DFT results

Formula & Space group & Functional & Result \\
\hline
Sn$_4$Cu$_2$La$_3$ & C2/m & r²SCAN & states at Fermi level with spin-orbit coupling 0.47 per eV per atom \\
HfAg$_2$Na$_2$Te$_4$ & C2/m & r2SCAN+rVV10 & states at Fermi level with spin-orbit coupling 0.04 per eV per atom \\
In$_2$Ni$_9$Sb & P4/mmm & r²SCAN & states at Fermi level with spin-orbit coupling 0.57 per eV per atom \\
IrMoV$_2$ & P4/mmm & r²SCAN & states at Fermi level with spin-orbit coupling 1.01 per eV per atom \\
Pt$_4$TiSr$_2$Ge$_3$ & P$\bar{4}$m2 & r²SCAN & states at Fermi level with spin-orbit coupling 0.50 per eV per atom \\
Ga$_2$InPt$_3$ & P2$_1$/m & r²SCAN & states at Fermi level with spin-orbit coupling 0.24 per eV per atom \\
Y$_6$Te$_5$Se & C2/m & r2SCAN+rVV10 & states at Fermi level with spin-orbit coupling 0.29 per eV per atom \\
ZnPtY$_2$ & Fm$\bar{3}$m & r²SCAN & states at Fermi level with spin-orbit coupling 0.41 per eV per atom; cohesive energy with spin-orbit coupling 4.53 eV/atom \\
Au$_4$MgCa$_3$ & P4/mmm & r²SCAN & states at Fermi level with spin-orbit coupling 0.49 per eV per atom \\
PtRhV & Amm2 & r²SCAN & states at Fermi level with spin-orbit coupling 0.80 per eV per atom; cohesive energy with spin-orbit coupling 5.51 eV/atom \\
Ga$_3$AuSc$_3$ & Imm2 & r²SCAN & states at Fermi level with spin-orbit coupling 0.54 per eV per atom \\
MnAg$_2$SbS$_4$ & Pmn2$_1$ & r²SCAN & states at Fermi level with spin-orbit coupling 0.07 per eV per atom \\